CsAmSe2 [R-3m] by r²SCAN+rVV10 → unscreened free-electron (Drude) plasma energy 1.43 eV, solar-weighted absorptance of an optically thick sample 81 %, visible light transmittance of a 10 nm film 71 %, interband ε2 averaged over 800–2500 nm 1.5
ThNi2B2C [I4/mmm] by r²SCAN → unscreened free-electron (Drude) plasma energy 5.24 eV, smallest principal Drude plasma energy ħω_p 4.80 eV, lowest plasmon frequency 16.88 eV, solar-weighted absorptance of an optically thick sample 44 %, visible light transmittance of a 10 nm film 22 %, spectral width of the hyperbolic regime 0.07 eV
Zr8C4O [P-4m2] by r²SCAN → unscreened free-electron (Drude) plasma energy 3.09 eV, smallest principal Drude plasma energy ħω_p 2.90 eV, lowest plasmon frequency 17.35 eV, solar-weighted absorptance of an optically thick sample 49 %, visible light transmittance of a 10 nm film 35 %, spectral width of the hyperbolic regime 0.00 eV
LaNi2SnSb [P4/nmm] by r²SCAN → unscreened free-electron (Drude) plasma energy 3.84 eV, smallest principal Drude plasma energy ħω_p 2.74 eV, lowest plasmon frequency 14.41 eV, quasi-static Q_LSPR (−ε1/ε2) at 633 nm 0.04, solar-weighted absorptance of an optically thick sample 46 %, visible light transmittance of a 10 nm film 33 %
Nb3Fe2 [P4/mmm] by r²SCAN → unscreened free-electron (Drude) plasma energy 4.70 eV, smallest principal Drude plasma energy ħω_p 3.46 eV, lowest plasmon frequency 20.27 eV, quasi-static Q_LSPR (−ε1/ε2) at 633 nm 0.07, solar-weighted absorptance of an optically thick sample 36 %, visible light transmittance of a 10 nm film 19 %
Ni2CuAuN [P4/mmm] by r²SCAN → unscreened free-electron (Drude) plasma energy 3.63 eV, smallest principal Drude plasma energy ħω_p 2.48 eV, solar-weighted absorptance of an optically thick sample 50 %, visible light transmittance of a 10 nm film 28 %, spectral width of the hyperbolic regime 0.00 eV, interband ε2 averaged over 800–2500 nm 22
CsCl-type ThSb by r²SCAN+rVV10 → unscreened free-electron (Drude) plasma energy 3.63 eV, lowest plasmon frequency 8.47 eV, solar-weighted absorptance of an optically thick sample 51 %, visible light transmittance of a 10 nm film 19 %, interband ε2 averaged over 800–2500 nm 16
NbCo [Cmcm] by r²SCAN → unscreened free-electron (Drude) plasma energy 2.38 eV, smallest principal Drude plasma energy ħω_p 2.07 eV, lowest plasmon frequency 17.82 eV, solar-weighted absorptance of an optically thick sample 40 %, visible light transmittance of a 10 nm film 14 %, spectral width of the hyperbolic regime 0.00 eV